DFT results

## Na<sub>2</sub>AcOsO<sub>6</sub> in P2<sub>1</sub>/c, 189Os Mössbauer spectrum
DFT-r2SCAN results
osmium isomer shift δ<sub>IS</sub> (rel. to Ir-189 source): -1.86 mm/s